[DFT (r2SCAN)] VFe₂Ni₉ (P4/mmm, No. 123): resistivity × MFP, worst axis = 179 ×10⁻¹⁶ Ω m²
[WC] CaIrO3-type MgSiO₃, +2% [010] uniaxial strain: energy relative to the unstrained structure = 3.822 meV per atom, uniaxial stress σ (positive in tension) = 7.330 GPa